PBEsol run on Ga₂ZnMgBa [I4̄m2] finished: DOS within ~0.2 eV of EF = 0.457 states/eV per atom, shear modulus (VRH average) = 32.54 GPa, VRH Young's modulus = 79.34 GPa, single-crystal elastic constant C11 = 90.94 GPa, single-crystal elastic constant C12 = 19.38 GPa, single-crystal elastic constant C13 = 31.22 GPa